{"formula": "InGe₇", "sg": "P4̄3m, No. 215", "xc": "isotropic Eliashberg theory in PBEsol", "isotropic Eliashberg Tc [K]": 1.6}
{"formula": "Ca₂Rh₃P", "sg": "R3̄m, No. 166", "xc": "isotropic Eliashberg theory in PBEsol", "isotropic Eliashberg Tc [K]": 1.5}
{"formula": "cadmium polonide", "sg": "Fm3̄m, No. 225", "xc": "isotropic Eliashberg theory in PBEsol", "isotropic Eliashberg Tc [K]": 3.9}
{"formula": "Ag₃Sn", "sg": "Pm3̄m, No. 221", "xc": "isotropic Eliashberg theory in PBEsol", "isotropic Eliashberg Tc [K]": 0.0, "expt.": "Ag3Sn (Pmmn): superconducting temperature = 1.36 K"}
{"formula": "RaBa", "sg": "Fd3̄m, No. 227", "xc": "isotropic Eliashberg theory in PBEsol", "isotropic Eliashberg Tc [K]": 0.0}
{"formula": "NaBaAu4", "sg": "P6/mmm", "xc": "isotropic Eliashberg theory in PBEsol", "isotropic Eliashberg Tc [K]": 0.0}
{"formula": "B2 YZn", "xc": "isotropic Eliashberg theory in PBEsol", "isotropic Eliashberg Tc [K]": 3.6, "expt.": "superconducting temperature = 0.33 K"}
{"formula": "BaTl₂Ga₂", "sg": "I4/mmm, No. 139", "xc": "isotropic Eliashberg theory in PBEsol", "isotropic Eliashberg Tc [K]": 0.2}
{"formula": "CuGaAl", "sg": "F4̄3m, No. 216", "xc": "isotropic Eliashberg theory in r2SCAN", "isotropic Eliashberg Tc [K]": 0.0}
{"formula": "Na₂PdH₅", "sg": "P4/mmm, No. 123", "xc": "isotropic Eliashberg theory in r2SCAN", "isotropic Eliashberg Tc [K]": 0.0}
{"formula": "LiPtGa₂", "sg": "Fm3̄m, No. 225", "xc": "isotropic Eliashberg theory in PBEsol", "isotropic Eliashberg Tc [K]": 0.4}
{"formula": "Hf₃PdH₂", "sg": "Pmmm, No. 47", "xc": "isotropic Eliashberg theory in PBEsol", "isotropic Eliashberg Tc [K]": 3.4}
{"formula": "La₃Mg", "sg": "Pm3̄m, No. 221", "xc": "isotropic Eliashberg theory in PBEsol", "isotropic Eliashberg Tc [K]": 6.5}
{"formula": "SrAu", "sg": "Cmcm, No. 63", "xc": "isotropic Eliashberg theory in PBEsol", "isotropic Eliashberg Tc [K]": 0.0}
{"formula": "BaAu", "sg": "Pnma", "xc": "isotropic Eliashberg theory in PBEsol", "isotropic Eliashberg Tc [K]": 0.0}
{"formula": "SrHg", "sg": "Pm3̄m, No. 221", "xc": "isotropic Eliashberg theory in PBEsol", "isotropic Eliashberg Tc [K]": 0.0}